1. scheelite-type strontium molybdate(VI) in I4₁/a, O-site N (NO), in the growth that favours it most: r2SCAN with HSE06 band edges (remark: further charges may be stable) defect formation energy E^f for a mid-gap Fermi level 2.47 eV
2. ternary skutterudite Ge₃Ir₂S₃, S-site F (FS), site 18f at 0.03 0.19 0.83, in the growth that favours it most: r2SCAN with HSE06 band edges (remark: further charges may be stable) defect formation energy E^f for a mid-gap Fermi level 1.89 eV
3. Ag₂CdS₂Se₂Sn in Fmm2, Cd vacancy (VCd), in the growth that favours it most: r2SCAN+rVV10 with HSE06 band edges defect formation energy E^f for a mid-gap Fermi level 1.45 eV
4. β-mercuric sulfide, Hg-site La (LaHg), in the growth that favours it most: r2SCAN+rVV10 with HSE06 band edges defect formation energy E^f for a mid-gap Fermi level 0.69 eV
5. beta-HfMo2O8 in C2/c, interstitial O, in the growth that favours it most: r2SCAN with HSE06 band edges defect formation energy E^f for a mid-gap Fermi level 2.37 eV
6. ZnBeSe2 in I-42d, Al on Zn's site, in the growth that favours it most: r2SCAN with HSE06 band edges defect formation energy E^f for a mid-gap Fermi level 0.28 eV
7. Bi4Ti3O12 in Pc, Sn on Bi's site, site 2a at 0.45 0.25 0.74, in the growth that favours it most: r2SCAN with HSE06 band edges defect formation energy E^f for a mid-gap Fermi level 0.82 eV
8. BiO₁₁Sr₂V₃ in P1̄, Sr vacancy (Vac_Sr), site 2i at 0.16 0.61 0.86, in the growth that favours it most: r2SCAN with HSE06 band edges defect formation energy E^f for a mid-gap Fermi level 1.53 eV
9. chalcopyrite As₂MgSn, As-site O (OAs), in the growth that favours it most: r2SCAN+rVV10 with HSE06 band edges defect formation energy E^f for a mid-gap Fermi level 2.78 eV
10. strontium tin oxide (SrSnO₃) in Imma, Sr-site La (LaSr), in the growth that favours it most: r2SCAN with HSE06 band edges (remark: further charges may be stable; The perfect crystal gains by a distortion that a defect or a carrier set off in another calculation, so it is probably unstable at 0 K, and these numbers are for the undistorted form) defect formation energy E^f for a mid-gap Fermi level -1.33 eV
11. ordered ZrSe₀.₅S₁.₅ in C2/m, Zr vacancy (VZr), site 4i at 0.25 0 0.63, in the growth that favours it most: r2SCAN+rVV10 with HSE06 band edges (remark: further charges may be stable) defect formation energy E^f for a mid-gap Fermi level 3.09 eV
12. Ag2AlBS4 in I-4, Ni on Al's site, in the growth that favours it most: r2SCAN with HSE06 band edges defect formation energy E^f for a mid-gap Fermi level -0.05 eV